Nb₅Te₂ (I4/mmm), +1% (001) biaxial strain
functional: rev-vdW-DF2
calculated VBM–CBM gap: 0.00 eV

SrPuO₄ (C2/m)
functional: r2SCAN+U
calculated VBM–CBM gap: 0.56 eV